{"compound": "CsCdBr3", "space_group": "P63/mmc", "system": "Br vacancy", "method": "hybrid DFT (HSE06)", "transition level above valence band (+1/-1) [eV]": 3.02, "transition level below conduction band (+1/-1) [eV]": 1.10}
{"compound": "GaCu2BS4", "space_group": "I-4", "system": "magnesium-for-copper substitution, Wyckoff 2c, x = 0, y = 0.5, z = 0.25", "method": "hybrid DFT (HSE06)", "transition level above valence band (+1/-1) [eV]": 2.38, "transition level below conduction band (+1/-1) [eV]": 0.70}
{"compound": "tetragonal LaOF", "system": "native lanthanum interstitial", "method": "DD-RSH-CAM", "transition level above valence band (+3/+2) [eV]": 4.64, "transition level below conduction band (+3/+2) [eV]": 3.42}
{"compound": "M-TaHoO4", "system": "titanium-for-tantalum substitution", "method": "r2SCAN with HSE06 band edges", "remark": "4f levels left out", "transition level above valence band (0/-1) [eV]": 1.11, "transition level below conduction band (0/-1) [eV]": 4.61, "transition level above valence band (-1/-2) [eV]": 5.19, "transition level below conduction band (-1/-2) [eV]": 0.53}
{"compound": "calcium actinium silver telluride CaAcAgTe3", "space_group": "P21/m", "system": "magnesium-for-actinium substitution", "method": "r2SCAN+rVV10 with HSE06 band edges", "transition level above valence band (0/-1) [eV]": 0.04, "transition level below conduction band (0/-1) [eV]": 1.44}
{"compound": "4H-SiC", "system": "pair made of carbon on the silicon site and carbon on the silicon site", "method": "DFT (r2SCAN)", "transition level above valence band (+2/+1) [eV]": -0.32, "transition level above valence band (+1/0) [eV]": -0.02}
{"compound": "non-crystalline Zr0.1667Si0.1667O0.6667", "system": "carbon-for-oxygen substitution, site average", "method": "DFT (r2SCAN)", "remark": "the same calculation in HSE06 failed its lab check; a learned potential made the glass", "transition level above valence band (+2/+1) [eV]": 2.14, "transition level above valence band (+1/0) [eV]": 2.49, "transition level above valence band (0/-1) [eV]": 2.92, "transition level above valence band (-1/-2) [eV]": 3.06, "transition level above valence band (+2/0) [eV]": 2.32, "transition level above valence band (+1/-1) [eV]": 2.71}
{"compound": "cubic antiperovskite Ca3GeO", "space_group": "Pm-3m", "system": "nitrogen-for-germanium substitution", "method": "r2SCAN with HSE06 band edges", "transition level above valence band (+1/0) [eV]": 0.30, "transition level below conduction band (+1/0) [eV]": 0.18}
{"compound": "bismuth indium sulfide Bi3In5S12", "space_group": "C2/m", "system": "sulfur on the bismuth site, Wyckoff 4i, at 0.32 0 0.77 in direct coordinates", "method": "hybrid DFT (HSE06)", "transition level above valence band (+1/-1) [eV]": 1.30, "transition level below conduction band (+1/-1) [eV]": 0.79}
{"compound": "AgCuCdSiSe4", "space_group": "I-4", "system": "N on Se's site", "method": "hybrid DFT (HSE06)", "remark": "further charges may be stable", "transition level above valence band (0/-1) [eV]": 0.34, "transition level below conduction band (0/-1) [eV]": 1.03}
{"compound": "Dion–Jacobson Ta3Ba2CsO10", "system": "vacant oxygen site, 2h site at (0.5, 0.5, 0.1)", "method": "r2SCAN with HSE06 band edges", "remark": "further charges may be stable", "transition level above valence band (+2/+1) [eV]": 3.35, "transition level below conduction band (+2/+1) [eV]": 0.03, "transition level above valence band (+1/0) [eV]": 3.37, "transition level below conduction band (+1/0) [eV]": 0.01}
{"compound": "yttrium indium sulfide YIn3S6", "space_group": "P21/m", "system": "magnesium-for-yttrium substitution", "method": "hybrid DFT (HSE06)", "transition level above valence band (+1/-1) [eV]": 0.97, "transition level below conduction band (+1/-1) [eV]": 1.01}
{"compound": "KNbS2", "space_group": "P63/mmc", "system": "Cl on S's site", "method": "DD-RSH-CAM", "transition level above valence band (+1/0) [eV]": 0.84, "transition level below conduction band (+1/0) [eV]": 0.53}
{"compound": "SnBiSbO6", "space_group": "P312", "system": "nitrogen-for-oxygen substitution", "method": "r2SCAN with HSE06 band edges", "transition level above valence band (0/-1) [eV]": 1.20, "transition level below conduction band (0/-1) [eV]": 2.25}
{"compound": "Ba2SeS", "space_group": "R-3m", "system": "vacant barium site", "method": "r2SCAN+rVV10 with HSE06 band edges", "remark": "further charges may be stable", "transition level above valence band (+4/+2) [eV]": 0.04, "transition level below conduction band (+4/+2) [eV]": 2.86, "transition level above valence band (+2/-1) [eV]": 0.66, "transition level below conduction band (+2/-1) [eV]": 2.25, "transition level above valence band (-1/-2) [eV]": 0.96, "transition level below conduction band (-1/-2) [eV]": 1.94}
{"compound": "CsNaTiO3", "space_group": "Cmcm", "system": "Na vacancy", "method": "r2SCAN with HSE06 band edges", "remark": "further charges may be stable", "transition level above valence band (0/-1) [eV]": 1.15, "transition level below conduction band (0/-1) [eV]": 4.01}